DFT results

* Au2PdBa8 (space group No. 12): r2SCAN B/G 2.34, longitudinal acoustic velocity 2.20 km/s, transverse acoustic velocity 1.15 km/s, Debye velocity 1.29 km/s, Debye temperature 105 K, amorphous limit of the lattice thermal conductivity 0.19 W/m-K
* In4NPAs2 (space group P3m1), -1.5% biaxial strain in the (10-10) plane: r2SCAN+SOC density of states N(E) averaged over approximately EF ± 0.2 eV 0.063 states/eV per atom, strain energy 4.000 meV per atom, mean in-plane normal stress in the tension-positive convention -1.792 GPa
* CuNa2F4 (space group No. 14): r2SCAN shifted to the HSE06 gap n (λ = 589 nm, E at 37° to c) 1.39, refractive index along the b axis at 589 nm 1.42, index of refraction at 40° to the a-axis for a wavelength of 589 nm 1.43
* Ca3MgIn12 (space group P4/mmm): r2SCAN compression modulus 42 GPa